r2SCAN+rVV10 run on Ag1 Ge1 O3 in Pmma, orthorhombic finished: field gradient Vzz (Ag) = 2.09 ×10²¹ V/m², field gradient's asymmetry (Ag) = 0.41, field gradient Vzz (Ge) = 8.98 ×10²¹ V/m², field gradient's asymmetry (Ge) = 0.87, quadrupole coupling size (Ge) = 42.6 MHz, highest NQR line (Ge) = 6.64 MHz
AM05 run on Ba3 Ni1 O4 in R3̄c, rhombohedral, N_O (next to 6 Ba), 1 out of 16 finished: net spin moment of the cell = 9 μB, largest spin moment on one atom = 1.266 μB
r2SCAN+rVV10 shifted to the HSE06 gap run on Ge1 Hg1 K2 Se4 in I4̄2m, tetragonal finished: refractive index at long wavelengths = 2.43, electronic permittivity = 5.92, refractive index at 589 nm = 2.65, birefringence at long wavelengths = 0.293, birefringence at 589 nm = 0.346, onset of direct absorption at 1 per μm = 2.78 eV
r2SCAN meta-GGA run on Hf3 Ni4 Sb4 in I4̄2m, tetragonal, (001) facet, top layer half a plane of Ni, then HfSb₂ finished: work function = 4.2 eV
r2SCAN meta-GGA run on In1 Ru1 Sc2 in P4/mmm, tetragonal finished: field gradient Vzz (Sc) = 1.02 ×10²¹ V/m², field gradient's asymmetry (Sc) = 0.00, quadrupole coupling size (Sc) = 5.44 MHz, highest NQR line (Sc) = 1.17 MHz, field gradient Vzz (Ru) = 6.14 ×10²¹ V/m², field gradient's asymmetry (Ru) = 0.00
PBEsol+DMFT run on Ca1 Cr1 O3, (001) film, ~8 Å thick, outermost O replaced by Se finished: largest lasting moment of a d shell in the paramagnet = 2.817 μB, largest instantaneous moment of a d shell = 2.994 μB
HSE06 hybrid DFT run on O12 Sm5 V2 in C2/m, monoclinic (remark: 4f levels left out) finished: theoretical band gap = 1.6 eV
r2SCAN meta-GGA run on Co3 Pt4 V2 in C2/m, monoclinic finished: resistivity times mean free path along worst axis = 16.7 ×10⁻¹⁶ Ω m², spin polarisation of current = 12 %
r2SCAN+rVV10 run on non-crystalline 50Ta₂O₅–26Bi₂O₃–24Nb₂O₅ (mol%) (remark: a learned potential made the glass; this method failed its lab check; its conductivities tend to be low) finished: Allen-Feldman thermal conductivity at 300 K = 0.605 W/(m K), thermal diffusivity at 300 K = 0.286 mm²/s
r2SCAN+rVV10 run on Ce3 Pa1 Rb3 Te8 in R3̄m, rhombohedral finished: magnetisation = 0.074 T
r2SCAN meta-GGA run on Sr4Mg3Ag in P4/mmm, (001) surface, ending in Sr over Ag and, on the other side, ending in Mg over Sr, Mg, Sr and Mg finished: mean surface energy = 0.62 J/m², mean tensile surface stress averaged over directions = 0.6 N/m
r2SCAN+rVV10 shifted to the HSE06 gap run on Cl5 Cs2 F1 Pb2 in Amm2, orthorhombic finished: onset of direct absorption at 1 per μm = 3.30 eV, theoretical onset above band gap = 0.11 eV, onset of direct absorption at 10 per μm = 3.70 eV, direct absorption at 589 nm = 0.00 per μm, efficiency of an ideal solar cell 0.5 μm thick by direct absorption = 2.1 %